{"formula": "Y₂SiO₅", "sg": "Pnma", "xc": "r2SCAN", "bulk over shear modulus": 1.95, "longitudinal sound speed [km/s]": 7.50, "transverse sound speed [km/s]": 4.14, "mean sound speed [km/s]": 4.62, "Debye temperature [K]": 594, "minimum lattice thermal conductivity [W/(m K)]": 1.6}
{"formula": "Hf₂Co₂Zn", "sg": "Immm", "xc": "r2SCAN", "remark": "metallic, and in good metals electrons carry most of the heat", "bulk over shear modulus": 2.62, "longitudinal sound speed [km/s]": 4.48, "transverse sound speed [km/s]": 2.25, "mean sound speed [km/s]": 2.53, "Debye temperature [K]": 302, "minimum lattice thermal conductivity [W/(m K)]": 0.81}
{"formula": "Sr4Se3S", "sg": "P2/c", "xc": "r2SCAN+rVV10", "bulk over shear modulus": 1.51, "longitudinal sound speed [km/s]": 4.58, "transverse sound speed [km/s]": 2.72, "mean sound speed [km/s]": 3.01, "Debye temperature [K]": 290, "minimum lattice thermal conductivity [W/(m K)]": 0.58}
{"formula": "BaPr₂ZnO₅", "sg": "I4/mcm", "xc": "r2SCAN", "bulk over shear modulus": 1.88, "longitudinal sound speed [km/s]": 5.56, "transverse sound speed [km/s]": 3.10, "mean sound speed [km/s]": 3.45, "Debye temperature [K]": 416, "minimum lattice thermal conductivity [W/(m K)]": 1.1}
{"formula": "La₄AgZn", "sg": "P4/mmm", "xc": "r2SCAN", "remark": "metallic, and in good metals electrons carry most of the heat", "bulk over shear modulus": 1.70, "longitudinal sound speed [km/s]": 3.16, "transverse sound speed [km/s]": 1.81, "mean sound speed [km/s]": 2.01, "Debye temperature [K]": 191, "minimum lattice thermal conductivity [W/(m K)]": 0.38}
{"formula": "CuAg₄", "sg": "I4/mmm", "xc": "r2SCAN", "remark": "metallic, and in good metals electrons carry most of the heat", "bulk over shear modulus": 3.40, "longitudinal sound speed [km/s]": 3.90, "transverse sound speed [km/s]": 1.79, "mean sound speed [km/s]": 2.02, "Debye temperature [K]": 238, "minimum lattice thermal conductivity [W/(m K)]": 0.65}
{"formula": "La₄VOSe₆", "sg": "P6₃mc", "xc": "r2SCAN", "bulk over shear modulus": 2.14, "longitudinal sound speed [km/s]": 4.28, "transverse sound speed [km/s]": 2.30, "mean sound speed [km/s]": 2.57, "Debye temperature [K]": 263, "minimum lattice thermal conductivity [W/(m K)]": 0.59}
{"formula": "CsTaB₂O₆", "sg": "Pmn2₁", "xc": "r2SCAN", "bulk over shear modulus": 3.01, "longitudinal sound speed [km/s]": 5.15, "transverse sound speed [km/s]": 2.47, "mean sound speed [km/s]": 2.78, "Debye temperature [K]": 339, "minimum lattice thermal conductivity [W/(m K)]": 0.94}
{"formula": "CaB₂O₄(II)", "xc": "r2SCAN", "bulk over shear modulus": 2.04, "longitudinal sound speed [km/s]": 8.27, "transverse sound speed [km/s]": 4.50, "mean sound speed [km/s]": 5.02, "Debye temperature [K]": 686, "minimum lattice thermal conductivity [W/(m K)]": 2.0}
{"formula": "La3WC3", "sg": "Cmcm", "xc": "r2SCAN", "remark": "metallic, and in good metals electrons carry most of the heat", "bulk over shear modulus": 2.14, "longitudinal sound speed [km/s]": 4.52, "transverse sound speed [km/s]": 2.42, "mean sound speed [km/s]": 2.71, "Debye temperature [K]": 296, "minimum lattice thermal conductivity [W/(m K)]": 0.70}
{"formula": "Ag3MnSc3Se8", "sg": "R-3m", "xc": "r2SCAN", "bulk over shear modulus": 3.77, "longitudinal sound speed [km/s]": 3.79, "transverse sound speed [km/s]": 1.68, "mean sound speed [km/s]": 1.89, "Debye temperature [K]": 199, "minimum lattice thermal conductivity [W/(m K)]": 0.49}
{"formula": "AlH₂P₃O₁₀", "sg": "P2₁/c", "xc": "r2SCAN", "bulk over shear modulus": 1.18, "longitudinal sound speed [km/s]": 5.86, "transverse sound speed [km/s]": 3.69, "mean sound speed [km/s]": 4.06, "Debye temperature [K]": 543, "minimum lattice thermal conductivity [W/(m K)]": 1.5}
{"formula": "K₃La(AsO₄)₂", "sg": "P2₁", "xc": "r2SCAN", "bulk over shear modulus": 2.00, "longitudinal sound speed [km/s]": 4.55, "transverse sound speed [km/s]": 2.49, "mean sound speed [km/s]": 2.78, "Debye temperature [K]": 329, "minimum lattice thermal conductivity [W/(m K)]": 0.84}
{"formula": "CaRe₂O₈", "sg": "P-3m1", "xc": "r2SCAN+rVV10", "bulk over shear modulus": 1.61, "longitudinal sound speed [km/s]": 3.14, "transverse sound speed [km/s]": 1.83, "mean sound speed [km/s]": 2.03, "Debye temperature [K]": 243, "minimum lattice thermal conductivity [W/(m K)]": 0.61}
{"formula": "HfTi2Mo", "sg": "Immm", "xc": "r2SCAN", "remark": "metallic, and in good metals electrons carry most of the heat", "bulk over shear modulus": 2.22, "longitudinal sound speed [km/s]": 4.96, "transverse sound speed [km/s]": 2.63, "mean sound speed [km/s]": 2.94, "Debye temperature [K]": 334, "minimum lattice thermal conductivity [W/(m K)]": 0.83}
{"formula": "CaAg₄Bi", "sg": "F-43m", "xc": "r2SCAN", "remark": "metallic, and in good metals electrons carry most of the heat", "bulk over shear modulus": 2.98, "longitudinal sound speed [km/s]": 3.44, "transverse sound speed [km/s]": 1.66, "mean sound speed [km/s]": 1.86, "Debye temperature [K]": 199, "minimum lattice thermal conductivity [W/(m K)]": 0.49}
{"formula": "Ca₃Zr₂SnN₆", "sg": "C2/m", "xc": "r2SCAN", "bulk over shear modulus": 1.45, "longitudinal sound speed [km/s]": 7.79, "transverse sound speed [km/s]": 4.67, "mean sound speed [km/s]": 5.16, "Debye temperature [K]": 650, "minimum lattice thermal conductivity [W/(m K)]": 1.7}
{"formula": "ScTi₃Sn₂N₂", "sg": "P3m1", "xc": "r2SCAN", "remark": "metallic, and in good metals electrons carry most of the heat", "bulk over shear modulus": 1.63, "longitudinal sound speed [km/s]": 6.32, "transverse sound speed [km/s]": 3.67, "mean sound speed [km/s]": 4.07, "Debye temperature [K]": 492, "minimum lattice thermal conductivity [W/(m K)]": 1.2}
{"formula": "Co₃MnN₄", "sg": "I-42m", "xc": "r2SCAN", "remark": "metallic, and in good metals electrons carry most of the heat", "bulk over shear modulus": 2.44, "longitudinal sound speed [km/s]": 6.33, "transverse sound speed [km/s]": 3.26, "mean sound speed [km/s]": 3.65, "Debye temperature [K]": 506, "minimum lattice thermal conductivity [W/(m K)]": 1.6}
{"formula": "Ti₄Sb", "sg": "Imma", "xc": "r2SCAN", "remark": "metallic, and in good metals electrons carry most of the heat", "bulk over shear modulus": 2.24, "longitudinal sound speed [km/s]": 5.53, "transverse sound speed [km/s]": 2.93, "mean sound speed [km/s]": 3.27, "Debye temperature [K]": 375, "minimum lattice thermal conductivity [W/(m K)]": 0.94}
{"formula": "Fe₂As₃", "sg": "R-3c", "xc": "r2SCAN", "remark": "metallic, and in good metals electrons carry most of the heat", "bulk over shear modulus": 1.51, "longitudinal sound speed [km/s]": 5.24, "transverse sound speed [km/s]": 3.11, "mean sound speed [km/s]": 3.44, "Debye temperature [K]": 407, "minimum lattice thermal conductivity [W/(m K)]": 1.0}
{"formula": "CrNbSe5", "sg": "P21/m", "xc": "r2SCAN+rVV10", "remark": "metallic, and in good metals electrons carry most of the heat", "bulk over shear modulus": 1.71, "longitudinal sound speed [km/s]": 3.56, "transverse sound speed [km/s]": 2.04, "mean sound speed [km/s]": 2.27, "Debye temperature [K]": 242, "minimum lattice thermal conductivity [W/(m K)]": 0.55}
{"formula": "Y₃MgAgAu₂Ga₂", "sg": "Amm2", "xc": "r2SCAN", "remark": "metallic, and in good metals electrons carry most of the heat", "bulk over shear modulus": 2.88, "longitudinal sound speed [km/s]": 3.96, "transverse sound speed [km/s]": 1.93, "mean sound speed [km/s]": 2.17, "Debye temperature [K]": 232, "minimum lattice thermal conductivity [W/(m K)]": 0.56}
{"formula": "SrFeGe₃", "sg": "I4mm", "xc": "r2SCAN", "remark": "metallic, and in good metals electrons carry most of the heat", "bulk over shear modulus": 1.84, "longitudinal sound speed [km/s]": 4.45, "transverse sound speed [km/s]": 2.50, "mean sound speed [km/s]": 2.78, "Debye temperature [K]": 305, "minimum lattice thermal conductivity [W/(m K)]": 0.72}
{"formula": "Cu₃ZrTe₄", "sg": "P-43m", "xc": "r2SCAN+rVV10", "remark": "metallic, and in good metals electrons carry most of the heat", "bulk over shear modulus": 2.16, "longitudinal sound speed [km/s]": 3.06, "transverse sound speed [km/s]": 1.64, "mean sound speed [km/s]": 1.83, "Debye temperature [K]": 183, "minimum lattice thermal conductivity [W/(m K)]": 0.40}
{"formula": "Ti₃NbC₂P₂", "sg": "P3m1", "xc": "r2SCAN", "remark": "metallic, and in good metals electrons carry most of the heat", "bulk over shear modulus": 1.47, "longitudinal sound speed [km/s]": 8.67, "transverse sound speed [km/s]": 5.18, "mean sound speed [km/s]": 5.73, "Debye temperature [K]": 729, "minimum lattice thermal conductivity [W/(m K)]": 1.9}
{"formula": "Ca2Cu3AuGe4", "sg": "P-4m2", "xc": "r2SCAN", "remark": "metallic, and in good metals electrons carry most of the heat", "bulk over shear modulus": 3.03, "longitudinal sound speed [km/s]": 4.23, "transverse sound speed [km/s]": 2.03, "mean sound speed [km/s]": 2.28, "Debye temperature [K]": 259, "minimum lattice thermal conductivity [W/(m K)]": 0.67}
{"formula": "Sr₂Pt₂Sn", "sg": "C2/c", "xc": "r2SCAN", "remark": "metallic, and in good metals electrons carry most of the heat", "bulk over shear modulus": 2.25, "longitudinal sound speed [km/s]": 3.53, "transverse sound speed [km/s]": 1.87, "mean sound speed [km/s]": 2.09, "Debye temperature [K]": 212, "minimum lattice thermal conductivity [W/(m K)]": 0.47}
{"formula": "FeCo₁₀B₃", "sg": "Fm-3m", "xc": "r2SCAN", "remark": "metallic, and in good metals electrons carry most of the heat", "bulk over shear modulus": 2.64, "longitudinal sound speed [km/s]": 6.44, "transverse sound speed [km/s]": 3.23, "mean sound speed [km/s]": 3.62, "Debye temperature [K]": 503, "minimum lattice thermal conductivity [W/(m K)]": 1.6}
{"formula": "Sr₂(SeO₄)F₂", "sg": "C2/c", "xc": "r2SCAN", "bulk over shear modulus": 3.19, "longitudinal sound speed [km/s]": 4.65, "transverse sound speed [km/s]": 2.19, "mean sound speed [km/s]": 2.46, "Debye temperature [K]": 301, "minimum lattice thermal conductivity [W/(m K)]": 0.84}
{"formula": "roterbärite (BiCuPdSe₃)", "xc": "r2SCAN", "bulk over shear modulus": 2.61, "longitudinal sound speed [km/s]": 3.10, "transverse sound speed [km/s]": 1.56, "mean sound speed [km/s]": 1.75, "Debye temperature [K]": 183, "minimum lattice thermal conductivity [W/(m K)]": 0.43}
{"formula": "Sr₂BiMnS₅", "sg": "Cmc2₁", "xc": "r2SCAN", "bulk over shear modulus": 2.32, "longitudinal sound speed [km/s]": 4.07, "transverse sound speed [km/s]": 2.13, "mean sound speed [km/s]": 2.38, "Debye temperature [K]": 244, "minimum lattice thermal conductivity [W/(m K)]": 0.55}